At the r2SCAN level, the cubic Ni4N(1 0 0) surface shows a r2SCAN-calculated energy of nondissociative adsorption of H2 of -0.86 eV.